Calculated properties

monoclinic LaSbO₄ in No. 14, n-type conduction by r2SCAN with spin–orbit coupling -> thermoelectric power at room temperature and a carrier density of 1e+18 cm⁻³ -415 uV/K, thermoelectric power at room temperature and a carrier density of 1e+19 cm⁻³ -224 uV/K, thermoelectric power at room temperature and a carrier density of 1e+20 cm⁻³ -77 uV/K
orthorhombic Ba₂ZnBiSb in No. 36, holes by HSE06 with spin–orbit coupling -> thermoelectric power at room temperature and a carrier density of 1e+18 cm⁻³ 331 uV/K, thermoelectric power at room temperature and a carrier density of 1e+19 cm⁻³ 160 uV/K, thermoelectric power at room temperature and a carrier density of 1e+20 cm⁻³ 67 uV/K
tetragonal Tm₂CdGe₂ in No. 127, holes by DFT-HSE06 -> thermoelectric power at room temperature and a carrier density of 1e+18 cm⁻³ 0 uV/K, thermoelectric power at room temperature and a carrier density of 1e+19 cm⁻³ 0 uV/K, thermoelectric power at room temperature and a carrier density of 1e+20 cm⁻³ 0 uV/K, thermoelectric power at room temperature and a carrier density of 1e+21 cm⁻³ 1 uV/K
rhombohedral ordered Sn₀.₂₅Ge₀.₇₅Te in No. 160, n-type conduction by r2SCAN with spin–orbit coupling (remark: The undoped crystal's own electrons and holes change the coefficient by 10 μV/K or more up to 10¹⁸ per cm³ at 300 K, up to 10¹⁹ at 600 K and up to 10²⁰ at 900 K, and the second set's often at heavier doping and lower temperature too. Those values, of which some even have their sign reversed, hang on the gap, and on giving electrons and holes the same relaxation time. r2SCAN usually makes a gap too narrow. HSE06 gives these bands a gap of 0.17 eV) -> thermoelectric power at room temperature and a carrier density of 1e+18 cm⁻³ -278 uV/K, thermoelectric power at room temperature and a carrier density of 1e+19 cm⁻³ -197 uV/K, thermoelectric power at room temperature and a carrier density of 1e+20 cm⁻³ -88 uV/K, thermoelectric power at room temperature and a carrier density of 1e+21 cm⁻³ -56 uV/K